crystal  symmetry  theory  ρλ figure of merit for basal-plane transport [10⁻¹⁶ Ω m²]  ρλ product along [001] [10⁻¹⁶ Ω m²]  Poisson's ratio ν$_{H}$ in the Hill approximation  longitudinal wave speed c$_{L}$ in a polycrystal [km s⁻¹]  shear sound speed (polycrystalline) [km s⁻¹]  θ$_{D}$ from elastic constants [K]
BaNiSn2Ge  I4mm  GGA-PBEsol  18.05  23.50  0.250  4.137  2.389  277.7